First-principles data

| formula | symmetry | system | method | result |
|---|---|---|---|---|
| Cu2Zn0.5Fe0.5SiS4 | Pmn21 | random alloy | r²SCAN | mean magnitude of ms(Fe) inside atomic spheres 3.21 Bohr magnetons |
| NixZn1−xTiO3 (x = 0.875) | R-3 | random-alloy phase | r2SCAN+U | mean magnitude of ms(Ni) inside atomic spheres 1.69 Bohr magnetons |